formula  symmetry  method  result
CaZn$_{2}$P$_{2}$  P$\bar{3}$m1  GGA-PBE  unit-cell volume (Z = 1) 96.80 Å³
ReSSe  P-3m1  PBE+D3(BJ)  cell volume (Z = 2) 107.5 Å³
LiBiBr4  R-3m  vdW-DF-C09  volume of the unit cell (hexagonal axes) 492.9 Å³; number of formula units Z 3
Ga$_{3}$P$_{2}$As  P$\bar{4}$m2  PET-OMat-S (machine-learned potential)  cell volume V 261.6 Å³; number of formula units Z 2